First-principles data

At the SevenNet-l3i5 (machine-learned potential) level, SnSi4CGe4 [I-4m2] shows a volume of the unit cell of 411.3 Å³ and a number of atoms in the cell of 20.
At the mBEEF level, Cr3Si-type PtV3 shows a volume of the unit cell of 107.3 Å³ and a number of atoms in the cell of 8.
At the HSE06 level, ordered Mg0.5Zn0.5S0.75Se0.25 [R3m] shows a volume of the unit cell (hexagonal axes) of 530.7 Å³ and a number of atoms in the cell of 24.
At the PBEsol level, CoFe2Mn [P4mm] shows a volume of the unit cell (Z = 1) of 43.53 Å³ and a volume per atom of 10.88 Å³.
At the PET-OMat-S (machine-learned potential) level, Sc6Se5Zn [C2/m] shows a volume of the unit cell (24 atoms) of 496.1 Å³.
According to PBEsol, Cu4NbPt [F-43m] has a volume of the unit cell of 306.2 Å³ and a number of atoms in the cell of 24.
According to r2SCAN, O4PtTe [I-4] has a volume of the unit cell (12 atoms) of 179.1 Å³ and a volume per atom of 14.93 Å³.
At the N12 level, I4KPbTl [Cm] shows a volume of the unit cell (14 atoms) of 626.5 Å³.